MACE-MPA-0 (machine-learned potential) gives MnSn2TaO8 (Cmm2) an energy relative to the ordered Cmmm structure of -4.172 meV atom⁻¹.